Formula	Space group	Theory	Result
TaAu	P4/mmm	PET-OMAD-S (machine-learned potential)	conventional cell volume 33.74 Å³; number of atoms in the cell 2
AuSi4Sb2	C2/m	hybrid DFT (HSE06)	conventional cell volume 300.6 Å³; number of atoms in the cell 14
Cu15Al16RhTe16S16	P1	B3LYP	conventional cell volume (Z = 1) 1539 Å³
Ra2P	I-42d	r2SCAN+D4	conventional cell volume 1046 Å³; number of formula units Z 8
NH4Mg3AlSi3O10(OH)2	P21	DFT (r2SCAN)	conventional cell volume 509.1 Å³; number of atoms in the cell 52
Sc3Rh4Zn	R-3m	DFT (r2SCAN)	conventional cell volume (hexagonal axes) 374.9 Å³; number of formula units Z 3
LaCdO2I	Cmc2_1	vdW-DF3-opt2	conventional cell volume 486.0 Å³; number of formula units Z 4
CoNi3Be5	P-31m	DFT (r2SCAN)	conventional cell volume 153.9 Å³; number of atoms in the cell 18; volume per atom 8.550 Å³
K2S2O8	P-1	DFT (r2SCAN)	conventional cell volume 181.6 Å³; number of formula units Z 1
Ir2CuZn	P4mm	PET-OMAD-S (machine-learned potential)	conventional cell volume (Z = 1) 53.12 Å³; volume per atom 13.28 Å³
Ba2RuO3	Immm	DFT (r2SCAN)	conventional cell volume 210.6 Å³; number of atoms in the cell 12; volume per atom 17.55 Å³
Ti15GeS32	R-3m	r2SCANh	conventional cell volume (hexagonal axes) 2838 Å³; number of atoms in the cell 144; volume per atom 19.71 Å³
Pb4TeSe3	Pm-3m	LAK	conventional cell volume 263.9 Å³; number of atoms in the cell 8
Ti2FeN	P4/nmm	DFT (r2SCAN)	conventional cell volume 365.4 Å³; number of atoms in the cell 32
cubic Li3Sb	-	DFT (r2SCAN)	conventional cell volume 280.5 Å³; number of formula units Z 4
CdAl4As4Te	R3m	DFT (PBEsol)	conventional cell volume (hexagonal axes) 740.9 Å³; number of atoms in the cell 30; volume per atom 24.70 Å³
Ba2AgIn4Al3	P-4m2	DFT (r2SCAN)	conventional cell volume (10 atoms) 266.6 Å³
ZrTiSe4	P-4m2	DFT (PBEsol)	conventional cell volume (6 atoms) 131.6 Å³
LiCu2H6	P321	DFT (PBEsol)	conventional cell volume (9 atoms) 62.32 Å³
HfAlC2	P4/mmm	DFT-LDA	conventional cell volume 44.14 Å³; number of atoms in the cell 4
Nb2Pt	P4/nmm	r2SCAN+rVV10	conventional cell volume (Z = 2) 102.4 Å³; volume per atom 17.06 Å³
K4HgP2	R-3m	DFT (PBEsol)	conventional cell volume (hexagonal axes) 727.1 Å³; number of atoms in the cell 21
LiAsO3	R-3c	DFT (PBEsol)	conventional cell volume (hexagonal axes, Z = 6) 330.2 Å³
Ba3Ca3AlBiO2	P-4m2	SevenNet-0 (machine-learned potential)	conventional cell volume (Z = 1) 286.7 Å³